Calculated properties

tetragonal Ta4NbW (P4/mmm, tetragonal) by DFT-PBEsol => cell volume V 103.6 Å³, number of atoms in the cell 6
D1a WNi4 by MACE-MPA-0 (machine-learned potential) => cell volume V (Z = 2) 117.7 Å³
hexagonal RuVCN (P6_3mc, hexagonal) by DFT-r2SCAN => conventional cell volume (Z = 2) 76.52 Å³, volume per atom 9.566 Å³
cubic Mg3HgSe4 (P-43m, cubic) by DFT-PBEsol => conventional cell volume 214.4 Å³, number of formula units Z 1